First-principles data

DFT-r2SCAN run on Na₃CrSiCO₇ (No. 11) finished: volume of the conventional unit cell = 296.7 Å³, number of formula units Z = 2
PET-OMat-S+D3(BJ) (machine-learned potential) run on 2H-tin(IV) sulfide (No. 164) finished: volume of the conventional unit cell (Z = 1) = 67.83 Å³
revPBE+D3(BJ) run on Ga₂NP (No. 156) finished: volume of the conventional unit cell (4 atoms) = 63.59 Å³
DFT-r2SCAN run on Zn₈Sn₃GeO₁₆ (No. 8) finished: volume of the conventional unit cell = 637.3 Å³, number of atoms in the cell = 56